According to PET-MAD-S 1.6 (machine-learned potential), NaZnBi intermetallic [P4/nmm, no. 129] has a volume of the conventional unit cell of 153.9 Å³, a number of atoms in the cell of 6 and a volume per atom of 25.65 Å³.

At the EAM (force field) level, AgCu₄ intermetallic [P4₂/m, no. 84] shows a volume of the conventional unit cell of 264.2 Å³, a number of formula units Z of 4 and a volume per atom of 13.21 Å³.

At the r2SCAN meta-GGA level, Cs₄Rb₈Cu₁₂SbO₄(AsO₄)₇ [R3m, no. 160] shows a volume of the conventional unit cell (hexagonal axes, Z = 3) of 3519 Å³ and a volume per atom of 18.33 Å³.

At the r2SCAN+rVV10 level, TiSn2S6 [P-31m] shows a volume of the conventional unit cell of 199.2 Å³ and a number of atoms in the cell of 9.

At the optB88-vdW level, Ag₂ThBr₆ (silver thorium bromide) [P3̄1m, no. 162] shows a volume of the conventional unit cell of 276.4 Å³ and a number of atoms in the cell of 9.

According to HSE06 hybrid DFT, LaCoSi₂ (lanthanum cobalt silicide) [Cmcm, no. 63] (remark: doubtful) has a volume of the conventional unit cell of 297.1 Å³ and a number of atoms in the cell of 16.

At the HSE06 hybrid DFT level, VAu [Pmma] shows a volume of the conventional unit cell of 60.26 Å³ and a number of formula units Z of 2.

At the BEEF-vdW level, ZrO2 [P42/nmc] shows a volume of the conventional unit cell of 70.24 Å³, a number of formula units Z of 2 and a volume per atom of 11.71 Å³.

According to r2SCAN meta-GGA, tetragonal tungstic oxide [P4/nmm, no. 129] has a volume of the conventional unit cell (8 atoms) of 111.6 Å³ and a volume per atom of 13.95 Å³.

At the r2SCAN+U level, BaMn(CO₃)F₂ [P6₃/m, no. 176] shows a volume of the conventional unit cell of 206.2 Å³, a number of atoms in the cell of 16 and a volume per atom of 12.89 Å³.

According to DFT (PBEsol), Sb₄AsPS₄ [Cm, no. 8] has a volume of the conventional unit cell of 455.7 Å³, a number of atoms in the cell of 20 and a volume per atom of 22.78 Å³.

At the r2SCAN+rVV10 level, TaOI3 [C2/m] shows a volume of the conventional unit cell of 620.6 Å³ and a number of atoms in the cell of 20.